PET-OMat-S+D3(BJ) (machine-learned potential) predicts that Hf3VO8 (Cm) has a cell volume V (Z = 2) of 333.4 Å³.

PET-OMAD-S (machine-learned potential) gives TaMoRuPt (Pmmm) a cell volume V of 60.26 Å³ and a number of formula units Z of 1.

r²SCAN gives HgPb4 (I4/m) a cell volume V of 298.3 Å³ and a number of atoms in the cell of 10.

LDA predicts that Ag2CaSnS4 (I-42m) has a cell volume V of 387.2 Å³ and a number of formula units Z of 2.

GGA-PBEsol predicts that InGaAs2 (R-3m) has a cell volume V (hexagonal axes) of 246.6 Å³ and a number of formula units Z of 3.

LDA predicts that Pt4Si3Ge (R3m) has a cell volume V (hexagonal axes) of 356.5 Å³ and a number of formula units Z of 3.

r2SCAN+rVV10 gives Sn3I4Br2 (P-3m1) a cell volume V of 346.3 Å³, a number of formula units Z of 1 and a volume per atom of 38.48 Å³.

SCAN0 predicts that Sr2AlBiO6 (I4/m) has a cell volume V (Z = 2) of 243.9 Å³.

HSE predicts that GaOF (Cmmm) has a cell volume V of 127.2 Å³, a number of formula units Z of 4 and a volume per atom of 10.60 Å³.

GGA-PBEsol gives CdInPSe (R3m) a cell volume V (hexagonal axes) of 319.8 Å³, a number of formula units Z of 3 and a volume per atom of 26.65 Å³.

PET-OMat-S (machine-learned potential) predicts that WMoGeSi3 (P4mm) has a cell volume V of 84.30 Å³ and a number of formula units Z of 1.

r²SCAN predicts that Sc4AsSe2 (Cmcm) has a cell volume V of 587.4 Å³, a number of atoms in the cell of 28 and a volume per atom of 20.98 Å³.